| formula | space group | case | functional | remark | result |
|---|---|---|---|---|---|
| Ba2ZnP2 | Ibam | at 300 K | r2SCAN+rVV10 | - | lattice thermal conductivity (kL) 2.2 W/mK; lattice contribution to thermal conductivity in the isotopically pure limit 2.2 W/mK; phonon thermal conductivity for a grain size of 100 nm 1.5 W/mK; phonon thermal diffusivity 1.6 mm²/s; CV 1.40 MJ/(m³ K); anharmonic phonon linewidth as a percentage of phonon frequency (weighted by heat capacity) 2.6 |
| C10H8N2O2 | Pc, monoclinic | - | r2SCAN+rVV10 | - | ⟨q_Bader⟩(C) 0.38 e; ⟨q_Bader⟩(H) 0.17 e; ⟨q_Bader⟩(O) -1.25 e; ⟨q_Bader⟩(N) -1.34 e |
| Mg3Ni3PdO8 | R-3m | - | r2SCAN+U | - | m*_DOS (electrons) 1.9 m0; effective DOS Nc (T = 300 K) 6.6e+19 cm^-3; energy separation to the next conduction band of the same spin 0.48 eV; effective mass (holes) 2.3 m0; mdh* 5.3 m0; effective density of states in the valence band at 300 K 3.1e+20 cm^-3 |
| germanium (Ge) | - | substitutional S impurity neighboring interstitial F (S_Ge–F_i) | HSE06 | shallow levels aren't counted | most positive stable charge state 1 e; most negative stable charge state -1 e |
| AlZn2NaTe4 | I-42m, tetragonal | - | r2SCAN | - | V/N 31.3 Å³ per atom |
| In2SiS3 | P-1, triclinic | hole carriers | r2SCAN with spin–orbit coupling | - | maximum PF/τ at 300 K 11 ×10¹⁰ W/(m K² s); maximum PF/τ at 600 K 26 ×10¹⁰ W/(m K² s); maximum PF/τ at 900 K 37 ×10¹⁰ W/(m K² s) |
| ordered Mg0.8Zn0.2Se | P21, monoclinic | temperature: 900, bands: hse06, carriers: electrons, doping: 19 | AMSET without the carriers' screening of phonons (r2SCAN's bands fitted to HSE06's, with spin-orbit coupling) | - | electron mobility at 900 K (AMSET) 40 cm²/Vs; μe (AMSET, 900 K, second-best axis) 39 cm²/Vs; relative contribution of polar optical phonons to electron scattering in the pure crystal at 900 K 95 %; electron POP scattering rate at 900 K (undoped crystal) 191.2 per ps; μn from AMSET at 900 K and 10¹⁹ electrons/cm³ 34 cm²/Vs; σ (AMSET, ne = 10¹⁹ cm⁻³, T = 900 K) 54 S/cm |
| ordered Sn0.5Ge0.5O2 | Cmmm, orthorhombic | (100) surface, terminated by O over SnGeO2, from the bulk band edges | r2SCAN | - | valence band maximum below the vacuum level 8.65 eV |
| RuCrTa2 | P4/mmm, tetragonal | - | HISS | - | lowest zone-center optical phonon frequency (negative if imaginary) 105.1 cm-1 |
| CaBiBF10 | P21/c, monoclinic | - | r2SCAN | - | 2p orbital population per F atom (occupied states) 5.6; normalized first moment of the occupied F 2p projected density of states about the VBM -1.47 eV |
| MnTiB | P-62m, hexagonal | - | r2SCAN | - | interband contribution to ε2 at 0.5 eV 34; interband contribution to ε2 at 0.75 eV 35; interband contribution to ε2 at 1 eV 30; interband contribution to ε2 at 1.25 eV 31; interband contribution to ε2 at 1.5 eV 31; interband contribution to ε2 at 2 eV 23 |
| amorphous Ge11Te37Se52 (at.%) | - | - | r2SCAN+rVV10 | a learned potential made the glass | density (d) 4.879 g/cm3; Young's modulus 16.350 GPa; average coordination number 2.327; mean bond length 2.537 Å; E_form 0.006 eV/atom |
| barium magnesium fluoride (BaMgF4) | Cmc21, orthorhombic | substitutional O impurity at the F site (O_F), site 4a at 0 0.48 0.35 | r2SCAN with HSE06 band edges | - | zero-phonon line for electron capture in charge state 0 5.00 eV; relaxation energy E_rel (electron capture, initial charge 0) 1.89 eV; average phonon energy ⟨ħω⟩ for electron trapping at a defect of charge 0 44 meV; lower-bound Huang-Rhys factor for capture of an electron by the defect with charge 0 42.8; classical ΔEb for nonradiative electron capture at charge 0 1.27 eV; peak emission energy Eem for electron capture at charge 0 (if radiative) 3.10 eV |
| ZnK3H5 | I4/mcm, tetragonal | electron carriers | r2SCAN with spin–orbit coupling | - | maximum PF/τ at 300 K 12 ×10¹⁰ W/(m K² s); maximum PF/τ at 600 K 32 ×10¹⁰ W/(m K² s); maximum PF/τ at 900 K 55 ×10¹⁰ W/(m K² s) |
| InCdPS | R3m, rhombohedral | Cd-on-In antisite defect (Cd_In), in the growth that favours it most | r2SCAN+rVV10 with HSE06 band edges | - | E_f(q = 0, EF = E_VBM) 1.36 eV; E_f(q = -1, EF = E_VBM) 1.42 eV |
| GaSr | P-1, triclinic | - | r2SCAN | - | bare Drude plasma energy 2.43 eV; minimum Drude plasma frequency over polarization directions 2.10 eV; lowest plasmon energy ħω_pl 11.27 eV; plasmonic quality factor −ε1/ε2 at 633 nm 0.04; total solar absorptance of an opaque surface 48 %; visible light transmittance of a 10 nm film 28 % |
| SnAu4P10 | R3m, rhombohedral | - | r2SCAN with spin–orbit coupling | The undoped crystal's own electrons and holes change the coefficient by 10 μV/K or more up to 10²⁰ per cm³ at 300 K, up to 10²⁰ at 600 K and up to 10²¹ at 900 K, and the second set's often at heavier doping and lower temperature too. Those values, of which some even have their sign reversed, hang on the overlap, and on giving electrons and holes the same relaxation time. r2SCAN can close a real gap. HSE06 gives these bands no gap | undoped Seebeck coefficient at 300 K in the density-of-states scattering model -12 uV/K; undoped Seebeck coefficient at 600 K in the density-of-states scattering model -17 uV/K; undoped Seebeck coefficient at 900 K in the density-of-states scattering model -21 uV/K |
| copper germanium sulfide (Cu2GeS3) | Cmc21, orthorhombic | - | r2SCAN | - | elastic constant C44 27.9 GPa; elastic constant C55 32.0 GPa; elastic constant C66 35.7 GPa |
| Y2SiCrO8 | I-4, tetragonal | at 6 GPa | WC | - | V/N 10.8 Å³ per atom |
| Ca4PCl5 | C2/m, monoclinic | - | r2SCAN+rVV10 shifted to the HSE06 gap | - | absorption threshold for vertical transitions at α = 1 μm⁻¹ 2.81 eV; computed energy difference ΔE (absorption onset minus band gap) 0.03 eV; absorption threshold for vertical transitions at α = 10 μm⁻¹ 3.91 eV; direct optical absorption coefficient α at λ = 589 nm 0.00 per μm; ideal solar cell efficiency η (thickness L = 0.5 μm, direct absorption) 6.6 % |
| boron monoselenide (BSe) | Fm-3m, cubic | - | vdW-DF3-opt2 | doubtful: it includes the strain energy of another functional's geometry | relative energy E_rel (reference: R-3m structure) 1044 meV/atom |
| Np2LaNa3Te6 | C2/m, monoclinic | - | r2SCAN+rVV10 shifted to the HSE06 gap | - | refractive index at 589 nm nearly normal to the ab plane 2.70; refractive index for 589 nm light polarised at an angle of 3° to the a-axis 3.16; b-axis refractive index at 589 nm 3.48 |
| AlV4C2S | P-6m2, hexagonal | - | r2SCAN | - | ħω_p 3.81 eV; RMS Fermi velocity 3.03 ×10⁵ m/s; product of resistivity and mean free path 11.7 ×10⁻¹⁶ Ω m²; lowest free-carrier plasma energy 1.98 eV; Drude plasma energy (maximum over directions) 4.46 eV; product of resistivity and electron mean free path along the most favourable axis 8.61 ×10⁻¹⁶ Ω m² |
| ordered AgGaTe0.5Se1.5 | C2, monoclinic | - | Boltzmann equation in r2SCAN+rVV10 | - | wave-like tunneling fraction of the lattice thermal conductivity at 300 K from the Boltzmann transport equation with r2SCAN 18.86 %; lattice thermal conductivity anisotropy ratio κ_max/κ_min at 300 K (BTE, r2SCAN) 1.17; smallest eigenvalue of the κL tensor at 300 K (r2SCAN-BTE) 0.61 W/mK; mean relative phonon linewidth at 300 K (BTE, r2SCAN) 5.38 %; r2SCAN BTE lattice thermal conductivity at 300 K, averaged over x, y and z 0.64 W/mK |